formula, space group, system, functional, result
double perovskite lanthanum magnesium titanate, -, conduction-band electrons, r2SCAN+SOC, thermopower S with 1e+18 carriers/cm³ at 900 K -822 μV K⁻¹; thermopower S with 1e+19 carriers/cm³ at 900 K -623 μV K⁻¹; thermopower S with 1e+20 carriers/cm³ at 900 K -426 μV K⁻¹; thermopower S with 1e+21 carriers/cm³ at 900 K -231 μV K⁻¹
Ag2InBS4, I-4, electrons, r2SCAN+SOC, thermopower S with 1e+18 carriers/cm³ at 900 K -439 μV K⁻¹; thermopower S with 1e+19 carriers/cm³ at 900 K -247 μV K⁻¹; thermopower S with 1e+20 carriers/cm³ at 900 K -95 μV K⁻¹